{"formula": "PmNpO₄", "sg": "#127", "xc": "r2SCAN", "net moment without 4f moments [μB per formula unit]": 2, "magnetisation without 4f moments [T]": 0.29}
{"formula": "Sm₃Mn₄Sn₄", "sg": "#71", "xc": "r2SCAN", "net moment without 4f moments [μB per formula unit]": 0.00}
{"formula": "Ho₂Fe₂Si₂C", "sg": "#12", "xc": "r2SCAN", "net moment without 4f moments [μB per formula unit]": 0.00}
{"formula": "DyMn₂Si₂", "sg": "#139", "xc": "r2SCAN", "net moment without 4f moments [μB per formula unit]": 0.00}